Computed values

compound & symmetry & functional & volume of the unit cell [Å³] & number of atoms in the cell \\
\hline
Sc$_2$Pd$_2$Pt$_2$Zn$_3$ & Cm & PET-OMat-S (machine-learned potential) & 287.4 & 18 \\